Within r²SCAN, SrIF [Pnma] is found to have a magnetic moment of 0.00 μB per formula unit. KLaVO4 [P4/nmm] was studied in r²SCAN, where its magnetic moment equals 0.00 μB per formula unit. KZr2TeS3 [I4/mmm] was studied in r2SCAN+rVV10, where its magnetic moment equals 0.00 μB per formula unit. Ru2PbSrO6 [I-42m] was studied in PBE (remark: another spin order may be lower), where its magnetic moment equals 3.25 μB per formula unit. Within r²SCAN, Fe2CrCSn [P4/mmm] (remark: another spin order may be lower) is found to have a magnetic moment of 6.41 μB per formula unit. Fe4N [P312] was studied in PBEsol, where its magnetic moment equals 7.61 μB per formula unit. Within PBEsol, ZnVF6 [P312] (remark: another spin order may be lower) is found to have a magnetic moment of 1.00 μB per formula unit. Within PBEsol+SOC, RhBaSiO6 [P312] (remark: another spin order may be lower) is found to have a magnetic moment of 1.17 μB per formula unit.